Calculated properties

Formula & measured & Theory & Remark & Calculated energy gap [eV] \\
\hline
löllingite (iron diarsenide) & band gap 0.2 eV (marcasite) & HSE06 & doubtful: the k-points may have missed a band edge, or a crossing of bands & 1.29 \\